Simulation summary

| compound | symmetry | functional | vertical energy spacing from the valence band edge to the next band below [eV] |
|---|---|---|---|
| LiNaTe | No. 62 | r²SCAN | 0.12 |